DFT results

1. Ca2RuNiGe2 (P-4m2): r2SCAN cell volume (Z = 1) 117.4 Å³
2. ordered Sr0.75Ca0.25B2O4 (P-1): r2SCAN conventional cell volume (56 atoms) 623.8 Å³
3. TiGeO4 (Imm2): rigid-ion Morse (force field) cell volume V 188.1 Å³, number of atoms in the cell 12, volume per atom 15.68 Å³
4. CoRu2Ni3Si6 (P4mm): PBEsol volume of the unit cell 142.1 Å³, number of formula units Z 1
5. NbNiC (Pmma): PBE unit-cell volume (Z = 6) 196.2 Å³
6. C6H4F8N2O6 (P-1): r²SCAN+rVV10 unit-cell volume 263.5 Å³, number of formula units Z 1, volume per atom 10.13 Å³
7. Ga2Al2PSbAs2 (Fmm2): PBEsol cell volume V (32 atoms) 750.9 Å³
8. BSb (boron antimonide) (P-6m2): LDA volume of the conventional unit cell 87.22 Å³, number of atoms in the cell 4
9. V2O3(OH)2 (C2/m): r²SCAN+rVV10 unit-cell volume 168.8 Å³, number of formula units Z 2, volume per atom 9.380 Å³
10. ZrNb3C4 (I4/mmm): HSE06 unit cell volume (16 atoms) 183.0 Å³
11. TlGa2VSe6 (P1): r²SCAN+rVV10 volume of the conventional unit cell 264.1 Å³, number of atoms in the cell 10, volume per atom 26.41 Å³
12. double perovskite Lu2NiMnO6: PBE+U unit cell volume (20 atoms) 219.0 Å³